formula	space group	case	theory	remark	result
Ba12InGa5	C2/m	-	r²SCAN	-	magnetisation 0.031 T; spin polarisation at Fermi level -2 %
BaAg₄Ge	Cmcm	-	r²SCAN	-	mean Bader charge (Ba) 1.33 e; mean Bader charge (Ag) -0.23 e; mean Bader charge (Ge) -0.41 e
Sc₂CSb	P6₃/mmc	-	r²SCAN	-	formation energy -0.87 eV per atom
ScRuAl	Pnma	-	r²SCAN	-	interband ε2 (3 eV) 17; interband ε2 (5 eV) 7.5
Pd₂SnO₆	C2/m	at 300 K	r2SCAN+rVV10	-	lattice thermal conductivity within one 100 nm grain (a) 15 W/(m K); lattice thermal conductivity within one 100 nm grain (b) 45 W/(m K); lattice thermal conductivity within one 100 nm grain (c) 13 W/(m K)
ZnPtO₃	R3̄	-	r2SCAN+rVV10	-	density 9.55 g/cm³; energy above competing phases 37 meV/atom; cohesive energy 4.32 eV/atom
Ce₂Tc₃Cu	C2/m	-	r²SCAN	-	absorption of a small sphere in water (400 to 700 nm) 9.2 μm²/μm³; absorption of a small sphere in water (700 to 1350 nm) 2.7 μm²/μm³
Nb₄W₅	I4/mmm	-	r²SCAN	-	permittivity at 633 nm (ε1) -3.8; permittivity at 633 nm (ε2) 24
La2N2S	C2/c	-	r²SCAN	-	energy above hull 0.0 meV/atom; cohesive energy 5.87 eV/atom; density 5.86 g/cm³
double perovskite barium magnesium tungstate	-	-	HSE	-	calculated least direct gap 4.40 eV; calculated band gap with spin-orbit coupling 4.33 eV
SrZnGa₂Si	Imm2	-	r²SCAN	-	quadrupole coupling size (Zn) 9.72 MHz; highest NQR line (Zn) 2.89 MHz; field gradient Vzz (Si) -1.68 ×10²¹ V/m²; field gradient's asymmetry (Si) 0.79
Ba6Ag5	Immm	-	r²SCAN	-	plasma frequency 3.02 eV; rms Fermi velocity 3.74 ×10⁵ m/s; resistivity times mean free path 21.6 ×10⁻¹⁶ Ω m²; lowest plasma frequency 2.77 eV; highest plasma frequency 3.19 eV; resistivity times mean free path along best axis 20.2 ×10⁻¹⁶ Ω m²
SrCaNCl	R3̄m	-	LDA	-	lowest optical phonon at the zone centre (negative if imaginary) 59.33 cm⁻¹
Ca₂FeRh₄B₄	Fmmm	-	r²SCAN	-	density 6.73 g/cm³; energy above competing phases 51 meV/atom; cohesive energy 5.61 eV/atom; states at Fermi level 0.05 per eV per atom
Sr₂Pd₃AuGa₄	P4̄m2	Al-on-Ga substitution (site 1 of 3), 1 in 16	N12	doubtful: it includes the strain energy of another functional's geometry	substitution energy 0.02 eV
Pb₂TiSnO₆	Fm3̄m	-	SevenNet-0 (machine-learned potential)	-	lowest optical phonon at the zone centre (negative if imaginary) -136.8 cm⁻¹